DFT results

With revTPSS, we obtain for TiCuAl2 in R3m a unit cell volume (hexagonal axes) of 175.8 Å³, a number of atoms in the cell of 12 and a volume per atom of 14.65 Å³.
Calculations on YSi$_2$ in C2/m with PBEsol yield a unit cell volume (12 atoms) of 251.1 Å³.
Calculations on NiSnO$_3$ in R$\bar{3}$ with r2SCAN yield a volume of the unit cell (hexagonal axes) of 332.7 Å³ and a number of atoms in the cell of 30.
Calculations on Cs$_2$CeIBr$_5$ in Cm with r2SCAN yield a unit cell volume of 722.8 Å³ and a number of formula units Z of 2.
Calculations on K4Ta5W10N20 in Amm2 with r2SCAN+rVV10 yield a unit cell volume (78 atoms) of 902.5 Å³ and a volume per atom of 11.57 Å³.
With r2SCAN, we obtain for Pb$_3$Mg$_3$Se$_5$Te in P3m1 a cell volume V (Z = 1) of 401.8 Å³.
Calculations on MgS in P6$_3$mc with SevenNet-0 (machine-learned potential) yield a unit cell volume (Z = 6) of 277.3 Å³ and a volume per atom of 23.11 Å³.
With PBEsol, we obtain for Zr$_4$Ni$_5$Au$_3$Sn$_4$ in P$\bar{4}$3m a unit-cell volume (16 atoms) of 268.5 Å³ and a volume per atom of 16.78 Å³.
With HSE06, we obtain for K2Na4(O2)3 in P-6m2 a unit cell volume (Z = 1) of 174.6 Å³.
Calculations on FeOCl in Pmmn with PBE+U yield a unit-cell volume (Z = 2) of 115.0 Å³.
With PET-OMat-S (machine-learned potential), we obtain for FePd$_8$Ni$_2$ in C2/m a unit-cell volume of 314.6 Å³ and a number of formula units Z of 2.
With SG4, we obtain for MgVIrZn in F$\bar{4}$3m a unit cell volume of 225.6 Å³, a number of atoms in the cell of 16 and a volume per atom of 14.10 Å³.
Calculations on alpha-Tb$_2$S$_3$ with HSE06+D3 yield a unit cell volume (20 atoms) of 414.6 Å³ and a volume per atom of 20.73 Å³.
Calculations on CrVO$_4$ in Cmmm with PBEsol yield a unit cell volume of 113.8 Å³ and a number of formula units Z of 2.
Calculations on Rh$_4$Pd in Immm with PBEsol yield a unit cell volume (Z = 2) of 137.0 Å³ and a volume per atom of 13.70 Å³.
With r2SCAN, we obtain for NdYB2N4 in R32 a unit cell volume (hexagonal axes) of 843.8 Å³ and a number of formula units Z of 9.
Calculations on Sc3Ir2Ag3 in P-62m with optB86b-vdW yield a unit cell volume of 145.6 Å³ and a number of formula units Z of 1.
With OFR2, we obtain for YW2B6 in P6/mmm a unit cell volume of 86.04 Å³ and a number of atoms in the cell of 9.
With r2SCAN, we obtain for Ba$_3$LaSn$_2$O$_9$ in P$\bar{3}$m1 a cell volume V (15 atoms) of 238.7 Å³ and a volume per atom of 15.91 Å³.
With r2SCAN+U, we obtain for 6H-B phase of Ba$_3$NiSb$_2$O$_9$ a unit-cell volume (30 atoms) of 418.5 Å³.
With r2SCAN, we obtain for Ag$_7$ZnAl$_4$ in C2/m a cell volume (Z = 2) of 388.8 Å³ and a volume per atom of 16.20 Å³.
Calculations on Zr$_3$SnO$_8$ in Immm with PET-OMAD-S (machine-learned potential) yield a volume of the conventional unit cell (Z = 2) of 302.3 Å³ and a volume per atom of 12.60 Å³.
Calculations on SrCaBi4O8 in Cm with MACE-MPA-0+D3(BJ) (machine-learned potential) yield a unit cell volume of 497.3 Å³ and a number of formula units Z of 2.
With r2SCAN, we obtain for HfCu$_4$ZnAl$_2$ in P4/mmm a volume of the conventional unit cell of 110.7 Å³, a number of formula units Z of 1 and a volume per atom of 13.83 Å³.